Compound	Symmetry	Functional	Result
Ba$_3$SrNb$_2$O$_9$	P6$_3$/mmc	r²SCAN+rVV10	unit-cell volume (30 atoms) 491.7 Å³
Y$_2$Ir$_6$AlB$_3$	P$\bar{6}$m2	DFT (PBEsol)	unit cell volume 170.0 Å³; number of formula units Z 1; volume per atom 14.17 Å³
Sc$_5$Al$_2$N$_7$	R$\bar{3}$m	PET-OMat-S (machine-learned potential)	unit cell volume (hexagonal axes) 447.3 Å³; number of atoms in the cell 42
PbAl$_2$HfO$_6$	R32	MACE-MPA-0+D3(BJ) (machine-learned potential)	cell volume V (hexagonal axes) 319.2 Å³; number of formula units Z 3
SrPd$_2$AsP	I4mm	DFT (r2SCAN)	conventional cell volume (Z = 2) 187.7 Å³
Al$_5$N$_2$PAs$_2$	R3m	DFT (PBE)	unit cell volume (hexagonal axes) 521.3 Å³; number of atoms in the cell 30
PoSe2	C2/m	r²SCAN+D3(BJ)	unit-cell volume (Z = 2) 175.8 Å³; volume per atom 29.29 Å³
cubic NaGeI$_3$	-	TPSS	unit cell volume 199.6 Å³; number of formula units Z 1
Si-II	-	DFT (PBEsol)	cell volume 60.02 Å³; number of atoms in the cell 4
ordered Cu$_2$ZnSiSe$_{0.5}$S$_{3.5}$	Pm	DFT (PBEsol)	volume of the conventional unit cell (16 atoms) 286.6 Å³
WAlO$_4$	Immm	PET-MAD-S 1.6 (machine-learned potential)	unit cell volume (Z = 8) 486.5 Å³
AgLaZnIn$_2$	I$\bar{4}$m2	PET-MAD-S 1.6 (machine-learned potential)	unit cell volume (Z = 2) 233.6 Å³
Mg$_3$(AsO$_4$)$_2$	Cmce	r²SCAN+U	unit cell volume 557.4 Å³; number of formula units Z 4
Li2NaPb	Fm-3m	MACE-MPA-0 (machine-learned potential)	cell volume (16 atoms) 353.4 Å³
NbCo4Al3	P4/mmm	DFT (PBEsol)	cell volume 94.61 Å³; number of atoms in the cell 8; volume per atom 11.83 Å³
CsMg2Cd2P3	R-3m	DFT (r2SCAN)	conventional cell volume (hexagonal axes) 612.6 Å³; number of formula units Z 3